DFT results

At the r2SCAN+rVV10 level, Bi₂SbS₄Cl (C2/m) shows a nearest-neighbour bond length d(Bi–S) of 2.70 angstrom, a nearest-neighbour bond length d(Sb–S) of 2.71 angstrom and a nearest-neighbour bond length d(Bi–Cl) of 3.15 angstrom.
At the r2SCAN+rVV10 level, bilayer Ni2SbTe2 (remark: this method failed a lab check: work of separation) shows a work of separation of 0.428 J/m².
At the r2SCAN level, Cu3MoO3 (Cmmm) shows a volumetric mass density of 6.27 g/cc, a ΔE vs. competing phases of 42 meV per atom, a cohesive energy Ec of 4.84 eV/atom and a DOS at EF of 0.19 per eV per atom.
At the r2SCAN level, Fe7Ni2 (P-3m1) (+3.6% biaxial strain in the (0001) plane) shows a V/N of 12.2 A^3/atom.
According to PBEsol, C14 HfFe₂ (P6₃/mmc) has a majority-spin plasma energy of 2.0 eV, a Fermi-level DOS of majority-spin electrons of 0.37 per eV per atom, an EPC constant λ (majority spin) of 0.29, a transport e-ph coupling strength of majority-spin electrons of 0.29, a Drude plasma energy ħω_p in the minority-spin channel of 2.2 eV and a minority-spin density of states at the Fermi level of 0.46 per eV per atom.
According to r2SCAN+U, LiMnP₄O₁₂ (P1) has a conduction-band effective mass of 9.40 m0.
At the r2SCAN+rVV10 with HSE06 band edges level, substitutional F on the O site in K₄Ru₂OCl₁₀ (I4/mmm) shows a (0/+1) defect level above the top of the valence band of 1.18 eV and a donor ionization energy (0/+1) of 0.38 eV.
According to r2SCAN+rVV10, the RbF(100) (Fm-3m)/CaCd₂Sb₂(0001) (P-3m1) interface has a work of separation of 0.432 J/m², a shortest interatomic distance across the interface of 2.34 angstrom and an interface dipole of -1.76 eV.
At the r2SCAN level, AgZn₃(CO₃)₄ (C2) (remark: may be too low, without LO-TO splitting) shows a highest phonon frequency ω_max of 1581 cm^-1.
At the r2SCAN level, Mg₅VRh₆ (Cmmm) shows a 3d-projected local density of states at the Fermi level per eV per vanadium atom of 1.10 and a 4d-projected local density of states at the Fermi level per eV per rhodium atom of 0.46.
At the r2SCAN+rVV10 and r2SCAN level, CdSe (P6₃mc) shows an electron Fröhlich parameter αe of 0.372, an electron polaron stabilization energy of 9.6 meV, a polaron mass for electrons of 0.10 m0, a hole Fröhlich parameter αh of 0.994 and a hole polaron binding energy of 26 meV.
At the HSE06 level, BaSr2Sc4O9 (R-3m) shows a calculated energy gap of 4.19 eV.
At the r2SCAN level, Hf₃TaNi₁₂ (P4/mmm) shows an average net Bader charge per Hf atom of 1.63 e, an average net Bader charge per Ta atom of 1.35 e and an average net Bader charge per Ni atom of -0.52 e.
In experiments on MoO3 (Pnma), the static permittivity is 35 (298 K). At the r2SCAN level, MoO3 (R3c) shows a low-frequency dielectric constant of 20.0.
At the r2SCAN level, Ca₄Pd (Ibam) shows an unscreened intraband plasma energy of 3.24 eV, an unscreened plasma energy (minimum over polarisation directions) of 2.77 eV, a ħω of the lowest plasmon of 8.51 eV, a plasmonic figure of merit −ε′/ε″ at 633 nm of 2.4, a solar absorptivity of the opaque material of 26 % and a visible light transmittance of a 10 nm film of 67 %.
According to r2SCAN, ZnIn₂ (Fm-3m) has a real dielectric function ε1(633 nm) of -35 and an ε2 at 633 nm of 18.